trigonal SrGaAs [P3m1, no. 156] was studied in PET-OMAD-S (machine-learned potential), where its stiffness matrix element C44 equals 34.74 GPa, its Poisson's ratio (Voigt–Reuss–Hill average) equals 0.281, its polycrystalline longitudinal sound velocity equals 3.756 km/s, its transverse acoustic velocity v$_{T}$ in polycrystalline form equals 2.072 km/s and its θ$_{D}$^el equals 234.9 K. rhombohedral Ta$_{2}$V$_{3}$Mo [R$\bar{3}$m, no. 166] was studied in SevenNet-0 (machine-learned potential), where its stiffness matrix element C44 equals 42.99 GPa, its Poisson's ratio (Voigt–Reuss–Hill average) equals 0.402, its polycrystalline longitudinal sound velocity equals 5.037 km/s, its transverse acoustic velocity v$_{T}$ in polycrystalline form equals 2.036 km/s and its θ$_{D}$^el equals 274.5 K. Within MACE-MPA-0 (machine-learned potential), trigonal AlPbSb [P$\bar{3}$m1, no. 164] (remark: doubtful: it relaxed to a cell whose proportions differ from the given one's by over 8%) is found to have a stiffness matrix element C44 of 5.59 GPa, a Poisson's ratio (Voigt–Reuss–Hill average) of 0.404, a polycrystalline longitudinal sound velocity of 3.034 km/s, a transverse acoustic velocity v$_{T}$ in polycrystalline form of 1.218 km/s and a θ$_{D}$^el of 126.3 K. Within HISS, tetragonal Rb$_{2}$PdH$_{4}$ [I4/mmm, no. 139] is found to have a stiffness matrix element C44 of 6.08 GPa, a Poisson's ratio (Voigt–Reuss–Hill average) of 0.294, a polycrystalline longitudinal sound velocity of 2.731 km/s, a transverse acoustic velocity v$_{T}$ in polycrystalline form of 1.476 km/s and a θ$_{D}$^el of 176.7 K. Within SevenNet-0 (machine-learned potential), tetragonal NbRu$_{2}$Ni$_{3}$Al$_{4}$ [P4mm, no. 99] is found to have a stiffness matrix element C44 of 63.10 GPa, a Poisson's ratio (Voigt–Reuss–Hill average) of 0.380, a polycrystalline longitudinal sound velocity of 6.011 km/s, a transverse acoustic velocity v$_{T}$ in polycrystalline form of 2.642 km/s and a θ$_{D}$^el of 375.1 K. Within SevenNet-l3i5 (machine-learned potential), Hg2Zn3S5 [R3m] is found to have a stiffness matrix element C44 of 17.77 GPa, a Poisson's ratio (Voigt–Reuss–Hill average) of 0.347, a polycrystalline longitudinal sound velocity of 3.948 km/s, a transverse acoustic velocity v$_{T}$ in polycrystalline form of 1.909 km/s and a θ$_{D}$^el of 225.2 K. Within PET-MAD-S 1.6 (machine-learned potential), tetragonal Bi$_{3}$O$_{4}$At [P4/mmm, no. 123] is found to have a stiffness matrix element C44 of 26.34 GPa, a Poisson's ratio (Voigt–Reuss–Hill average) of 0.263, a polycrystalline longitudinal sound velocity of 3.532 km/s, a transverse acoustic velocity v$_{T}$ in polycrystalline form of 2.002 km/s and a θ$_{D}$^el of 245.0 K. Within vdW-DF3-opt1, cubic RhCuAs [F$\bar{4}$3m, no. 216] is found to have a stiffness matrix element C44 of 37.03 GPa, a Poisson's ratio (Voigt–Reuss–Hill average) of 0.438, a polycrystalline longitudinal sound velocity of 4.594 km/s, a transverse acoustic velocity v$_{T}$ in polycrystalline form of 1.525 km/s and a θ$_{D}$^el of 208.1 K. hexagonal NbIrCo [P6$_{3}$/mmc, no. 194] was studied in PET-OMat-S (machine-learned potential), where its stiffness matrix element C44 equals 93.42 GPa, its Poisson's ratio (Voigt–Reuss–Hill average) equals 0.303, its polycrystalline longitudinal sound velocity equals 5.431 km/s, its transverse acoustic velocity v$_{T}$ in polycrystalline form equals 2.885 km/s and its θ$_{D}$^el equals 396.8 K. Within DFT (PBEsol), FeBaSeO6 [P312] is found to have a stiffness matrix element C44 of 38.56 GPa, a maximum site-projected spin moment of 1.669 μB, a Poisson's ratio (Voigt–Reuss–Hill average) of 0.310, a polycrystalline longitudinal sound velocity of 5.851 km/s, a transverse acoustic velocity v$_{T}$ in polycrystalline form of 3.069 km/s and a θ$_{D}$^el of 430.6 K.